Simulation summary

crystal, symmetry, functional, calculated density [g/cm3], signed distance to the hull of all other phases (positive above) [meV per atom], E_coh per atom [eV per atom], density of states at the Fermi energy [per eV per atom]
tetragonal CuNbP2, I-42d, r2SCAN, 4.54, 473, 4.42, 0.20